Calculated properties

AsSe$_{6}$IF$_{6}$ in P2/c, #13 by r²SCAN+rVV10 → cell volume 615.4 Å³, number of formula units Z 2
Pd$_{2}$Si in P$\bar{6}$2m, #189 by PET-OMATPES (a learned potential that was trained on r²SCAN), at its own relaxed structure and not DFT's → unit cell volume 127.4 Å³, number of formula units Z 3
ZrCuCsS$_{3}$ in Cmcm, #63 by LAK → volume of the unit cell 596.6 Å³, number of formula units Z 4
tausonite (TiSrO$_{3}$) by PET-MAD-S 1.6+D3(BJ) (machine-learned potential) → volume of the conventional unit cell 58.99 Å³, number of formula units Z 1, volume per atom 11.80 Å³
Al$_{3}$NiLu$_{3}$Ge$_{2}$ in P$\bar{6}$2m, #189 by MACE-MPA-0 (machine-learned potential) → unit cell volume (9 atoms) 164.8 Å³
Co$_{8}$Hf$_{3}$Sc in R3m, #160 by MACE-MPA-0 (machine-learned potential) → volume of the conventional unit cell (hexagonal axes, 36 atoms) 489.5 Å³
In$_{5}$RhCe in P4/mmm, #123 by MACE-MPA-0 (machine-learned potential) → cell volume 167.7 Å³, number of formula units Z 1
Cd$_{4}$PbSSe$_{4}$ in R3m, #160 by GGA-PBEsol → unit cell volume (hexagonal axes, 30 atoms) 686.7 Å³
InHgCuI$_{6}$ in C2, #5 by r²SCAN+rVV10 → conventional cell volume (36 atoms) 1565 Å³, volume per atom 43.48 Å³
ZnCd$_{2}$Te$_{3}$ in I$\bar{4}$m2, #119 by PBE+D3(BJ) → cell volume V (12 atoms) 387.9 Å³
Pt$_{2}$MgO$_{4}$ in P4$_{2}$/mmc, #131 by r²SCAN → cell volume V 172.9 Å³, number of atoms in the cell 14, volume per atom 12.35 Å³
ZnSeF$_{6}$ in P$\bar{3}$1c, #163 by r²SCAN+rVV10 → volume of the unit cell (32 atoms) 442.2 Å³, volume per atom 13.82 Å³
CaY3MgInSe8 in Pmc21 by r²SCAN+rVV10 → unit cell volume 798.8 Å³, number of atoms in the cell 28
CdPbSrO$_{2}$Br$_{2}$ in Cm, #8 by r²SCAN → conventional cell volume 325.4 Å³, number of atoms in the cell 14
GaCr4Te8 in F-43m by r²SCAN+rVV10 → unit cell volume (52 atoms) 1413 Å³
NaCl-type LaTe by LAK → unit cell volume 287.8 Å³, number of atoms in the cell 8
TaSe$_{2}$ in C2/m, #12 by optB86b-vdW → cell volume V 391.7 Å³, number of atoms in the cell 18
Ga$_{2}$InN$_{2}$As in Imm2, #44 by GGA-PBEsol → unit cell volume 190.9 Å³, number of atoms in the cell 12
1T-SnSe$_{2}$ by SevenNet-l3i5+D3(BJ) (machine-learned potential) → unit cell volume (Z = 1) 78.60 Å³
MgTiGe3O9 in P-1 by r²SCAN → unit cell volume (Z = 2) 273.0 Å³
GaSeF in P6$_{3}$mc, #186 by HSE12 → volume of the unit cell (Z = 2) 94.60 Å³, volume per atom 15.77 Å³
NaTaB$_{2}$O$_{6}$ in R$\bar{3}$, #148 by r²SCAN → volume of the unit cell (hexagonal axes, 30 atoms) 327.9 Å³, volume per atom 10.93 Å³
Bi$_{2}$Sc$_{6}$SbS$_{3}$ in C2/m, #12 by MACE-MPA-0 (machine-learned potential) → cell volume V (24 atoms) 520.6 Å³, volume per atom 21.69 Å³
CeLaAs in I4/mmm, #139 by r²SCAN → unit cell volume (12 atoms) 326.2 Å³, volume per atom 27.18 Å³
ScHCl$_{2}$ in P6$_{3}$/mmc, #194 by r²SCAN+rVV10 → unit cell volume (Z = 2) 133.9 Å³
LiNa$_{4}$I$_{5}$ in R$\bar{3}$m, #166 by SevenNet-0 (machine-learned potential) → unit-cell volume (hexagonal axes) 992.5 Å³, number of formula units Z 3, volume per atom 33.08 Å³
ordered Ba$_{0.5}$Ca$_{0.5}$PSe$_{3}$ in P2$_{1}$, #4 by r²SCAN+rVV10 → cell volume (20 atoms) 536.2 Å³, volume per atom 26.81 Å³
Si2GeSn in Cm by GGA-PBEsol → unit cell volume (24 atoms) 568.4 Å³, volume per atom 23.69 Å³
AgIn3O2 in R-3m by GGA-PBEsol → unit cell volume (hexagonal axes) 379.5 Å³, number of formula units Z 3
CaCd2 in I4/mmm by LAK → volume of the unit cell (6 atoms) 165.2 Å³
Co$_{2}$ZnSe$_{4}$ in P3m1, #156 by r²SCAN+rVV10 → unit-cell volume 141.9 Å³, number of atoms in the cell 7
ordered Cs$_{0.5}$Li$_{0.5}$TaO$_{3}$ in Amm2, #38 by MACE-MPA-0+D3(BJ) (machine-learned potential) → unit cell volume 268.1 Å³, number of atoms in the cell 20, volume per atom 13.40 Å³